Simulation summary

Formula; Space group; System; Functional; Remark; Result
Ba₂Ti₂O₅; #47; -; r²SCAN+U; -; "real part of the relative permittivity at 633 nm 3.7; dielectric loss factor ε″ at 633 nm wavelength 0.88"
K2SnAs2S6; P-3; at 600 K; r²SCAN+rVV10; -; "lattice thermal conductivity along the a axis 1.1 W/mK; b-direction phonon thermal conductivity kph 1.1 W/mK; κL,c 0.46 W/mK"
interface of KₓNa₁₋ₓTaO₃ (x = 0.5) with LaGaO₃, pseudomorphic on K₀.₅Na₀.₅TaO₃(001); -; -; a dielectric-dependent hybrid + spin-orbit coupling; -; "valence band offset ΔEv (positive if lower in LaGaO₃) -0.127 eV; theoretical band gap Eg of K₀.₅Na₀.₅TaO₃ 3.946 eV; theoretical band gap Eg of LaGaO₃ 5.657 eV"
LaZn(111) (Pm3̄m)/WSi₂(110) (I4/mmm) interface; -; -; r²SCAN+rVV10; -; "work of separation per unit area 2.84 J m⁻²; minimum interfacial distance 2.44 Å; ΔΦ (LaZn relative to WSi₂) -1.06 eV"
Sr4CoO6; R-3c; -; r²SCAN+U; -; "number of electrons in occupied 3d states per Co atom 7.0; mean energy of the filled cobalt 3d states measured from the valence band edge -3.40 eV; number of electrons in occupied 2p states per O atom 5.2; mean energy of the filled oxygen 2p states measured from the valence band edge -1.69 eV"
La4SiAsTe2; P2/m; -; r²SCAN+rVV10; -; "plasma frequency 3.08 eV; √⟨v_F²⟩ 6.22 ×10⁵ m/s; ρλ 32.3 ×10⁻¹⁶ Ω m²; ωp,min 2.92 eV; largest principal plasma frequency 3.19 eV; ρλ product along the best axis 30.9 ×10⁻¹⁶ Ω m²"
K2Sn2S5; C2/c; -; r²SCAN+rVV10; -; "me*[001] 0.28 m_e; electron effective mass perpendicular to the bc plane 0.96 m_e; electron effective mass along the b axis 1.4 m_e"
Ni6Zn2C; P4/mmm; -; r2SCAN; -; bulk modulus B 201 GPa
BaCdPF; #129; -; r²SCAN + spin-orbit coupling; -; "Seebeck coefficient Sa of the undoped material at 900 K -279 uV/K; Seebeck coefficient along c at zero doping and T = 900 K -839 uV/K"
LaTiIr₂Ga(100); #119; film 8.1 angstroms in thickness; optB88-vdW; doubtful: it includes the strain energy of another functional's geometry; specific surface energy 1.77 J m⁻²
Li2VPN4; I-4; -; r2SCAN; -; "E_above_hull 40 meV atom⁻¹; atomization energy per atom 4.75 eV per atom; ρ_calc 3.03 g cm⁻³"
Li₃AgH₄Se₂S₂; #1; SL with (m, n) = (1, 1); PET-OMat-S (machine-learned potential); -; cell volume per atom 17.8 Å^3/atom
H₂SeO₃; #19; -; r²SCAN+rVV10; -; "⟨q_Bader⟩(H) 0.65 e; ⟨q_Bader⟩(Se) 2.13 e; ⟨q_Bader⟩(O) -1.14 e"
cubic SrTiO3; Pm-3m; Pm on Sr's site, in the growth that favours it most; r²SCAN with HSE06 band edges; "further charges may be stable; The perfect crystal gains by a distortion that a defect or a carrier set off in another calculation, so it is probably unstable at 0 K, and these numbers are for the undistorted form"; formation energy with the Fermi level at midgap -1.72 eV
MgMnAu2; P4/mmm; -; r2SCAN; -; "real part of the relative permittivity at 633 nm -6.4; dielectric loss factor ε″ at 633 nm wavelength 19"
La₅Co₂(100); #15; La-terminated, with Co beneath; r2SCAN; -; Δz of surface La (positive away from the slab center) -0.18 Å
Ag₃NpBr₆Cl₂; #12; -; r²SCAN+rVV10; -; theoretical electronic band gap Eg with SOC included 0.00 eV
Zr₅PtSb₃; #193; -; r2SCAN; -; "Zr-4d N(EF) per eV per Zr atom 0.79; Pt-5d N(EF) per eV per Pt atom 0.16; Sb-5s N(EF) per eV per Sb atom 0.012; Sb-5p N(EF) per eV per Sb atom 0.090"
TiRhPt; #194; -; r2SCAN; -; "11 component of the elastic stiffness tensor in Voigt notation 356 GPa; 12 component of the elastic stiffness tensor in Voigt notation 215 GPa; 13 component of the elastic stiffness tensor in Voigt notation 146 GPa; 33 component of the elastic stiffness tensor in Voigt notation 387 GPa; 44 component of the elastic stiffness tensor in Voigt notation 34.1 GPa"
LiY2OsO6; P21/c; -; HSE06; -; theoretical band-gap energy 2.45 eV
BaCu; R-3m; -; SG4; -; "DOS within ~0.2 eV of EF 0.674 states/eV per atom; Fermi-surface average of vF 3.580 10⁵ m/s"
C2H8NNaO6P2; P-1; Cl on O's site, site 2i at 0.24 0.47 0.63, in equilibrium with the phases into which the crystal would decompose; r²SCAN+rVV10 with HSE06 band edges; -; formation energy with the Fermi level at midgap 1.84 eV
HfCrMn; #74; -; r2SCAN; -; "ε2^inter(3 eV) 16; ε2^inter(5 eV) 8.8"
CuAl₂AsSe₂; #119; -; AFQMC on cohesion (with the RPA's size correction); -; "cohesive energy from auxiliary-field quantum Monte Carlo 3.901 eV per atom; correlation fraction of the cohesive energy (E_coh^corr/E_coh) 41 %"